Calculated properties

- L10 FeNi (P4/mmm): DFT-PBE cell volume 22.62 Å³, number of formula units Z 1, volume per atom 11.31 Å³
- Cr2MnO8 (P-1): r²SCAN+U cell volume (Z = 1) 149.3 Å³, volume per atom 13.57 Å³
- CoV (Pm-3m): MEAM (force field) cell volume (Z = 1) 22.66 Å³, volume per atom 11.33 Å³
- Ge3InRh2 (Fmm2): AM05 cell volume 391.3 Å³, number of formula units Z 4, volume per atom 16.30 Å³
- Cu2HgS4Sn (I-42m): DFT-PBEsol cell volume (16 atoms) 335.5 Å³
- Pt3Ru4 (I4/mmm): DFT-r2SCAN cell volume (14 atoms) 199.8 Å³
- AgF6GaRb2 (P-3m1): r²SCAN+SOC cell volume 187.9 Å³, number of atoms in the cell 10
- Ag4CuAu3P4 (I-42m): DFT-r2SCAN cell volume 420.8 Å³, number of atoms in the cell 24
- PbPd2Tb2 (P4/mbm): DFT-r2SCAN cell volume (Z = 2) 224.1 Å³
- Al2As2GaSb (P1): TPSS cell volume 302.9 Å³, number of atoms in the cell 12
- CsCl-type MgY: MEAM (force field) cell volume 53.22 Å³, number of atoms in the cell 2, volume per atom 26.61 Å³
- CuTeTl (P4/nmm): r²SCAN+rVV10 cell volume (Z = 2) 155.8 Å³, volume per atom 25.96 Å³
- Y2Cu3Al5 (Ibam): DFT-r2SCAN cell volume 700.8 Å³, number of atoms in the cell 40, volume per atom 17.52 Å³
- Ti2NbGe2Si4 (C222): DFT-r2SCAN cell volume 265.6 Å³, number of atoms in the cell 18
- ZnSiAs2 (zinc silicon diarsenide) (R3m): PET-OMat-S (machine-learned potential) cell volume (hexagonal axes, 12 atoms) 271.2 Å³
- LaScSiO5 (C2/c): DFT-r2SCAN cell volume (Z = 8) 858.2 Å³, volume per atom 13.41 Å³
- ordered SrZr0.5Ti0.5O3 (I4/m): DFT-PBE cell volume 264.1 Å³, number of atoms in the cell 20, volume per atom 13.20 Å³
- MgCr2O4 (magnesium chromite) (Cmcm): r²SCAN+U cell volume 262.4 Å³, number of formula units Z 4
- La2AgAl7 (P4mm): HISS cell volume 210.4 Å³, number of formula units Z 1, volume per atom 21.04 Å³
- ordered Mg0.8Zn0.2O (C2/m): DFT-PBEsol cell volume 190.6 Å³, number of atoms in the cell 20
- CuGaLaNi (R3m): SevenNet-0 (machine-learned potential) cell volume (hexagonal axes, Z = 3) 226.7 Å³
- Hg2ThF6 (Ibam): r²SCAN+rVV10 cell volume 603.4 Å³, number of formula units Z 4
- Au3CuIr4Ni2Pt6 (P1): DFT-r2SCAN cell volume (16 atoms) 234.7 Å³, volume per atom 14.67 Å³
- Cr5Se8Tl (C2/m): DFT-r2SCAN cell volume (28 atoms) 608.7 Å³
- 1T-hafnium(IV) selenide: CHGNet 0.3.0+D3(BJ) (machine-learned potential) cell volume 71.64 Å³, number of atoms in the cell 3, volume per atom 23.88 Å³
- Si2TaTi (R-3m): DFT-PBEsol cell volume (hexagonal axes, 12 atoms) 194.9 Å³, volume per atom 16.24 Å³
- F4MoN2Si (Amm2): rev-vdW-DF2 cell volume 242.8 Å³, number of formula units Z 2, volume per atom 15.17 Å³
- Zr4Ti2WBi (Amm2): MACE-MPA-0 (machine-learned potential) cell volume (Z = 2) 334.1 Å³
- Cr2NaNbO6 (R3): PBE+U cell volume (hexagonal axes, 30 atoms) 339.3 Å³
- In3Te (Pnma): DFT-PBEsol cell volume (16 atoms) 444.3 Å³
- Ga3N20O56Sc (I-4): HSE06+D3 cell volume 2117 Å³, number of formula units Z 2
- ordered W0.5Mo0.5SSe (P-6m2): PET-OMat-S+D3(BJ) (machine-learned potential) cell volume (6 atoms) 111.9 Å³, volume per atom 18.66 Å³